First-principles data

At the r²SCAN level, SrCa2FeH8 (P-3m1) shows a number of 3d electrons per iron atom in filled states of 7.2, a mean energy of the filled iron 3d states measured from the valence band edge of -0.60 eV, a number of 1s electrons per hydrogen atom in filled states of 1.5 and a mean energy of the filled hydrogen 1s states measured from the valence band edge of -2.96 eV.
According to r²SCAN, NbAu4Zn (P4/mmm) has a number of 4d electrons per niobium atom in filled states of 4.3, a normalized first moment of the occupied Nb 4d projected density of states about EF of -2.43 eV, a number of 5d electrons per gold atom in filled states of 9.7, a normalized first moment of the occupied Au 5d projected density of states about EF of -4.85 eV, a number of 3d electrons per zinc atom in filled states of 10 and a normalized first moment of the occupied Zn 3d projected density of states about EF of -7.88 eV.
According to r²SCAN, BaPd2As2 (P4/nmm) has a number of 4p electrons per arsenic atom in filled states of 3.8 and a normalized first moment of the occupied As 4p projected density of states about EF of -3.24 eV.
According to r²SCAN, La4Ni2Sn5 (C2/m) has a number of 5s electrons per tin atom in filled states of 1.4, a normalized first moment of the occupied Sn 5s projected density of states about EF of -7.31 eV, a number of 5p electrons per tin atom in filled states of 2.8 and a normalized first moment of the occupied Sn 5p projected density of states about EF of -2.21 eV.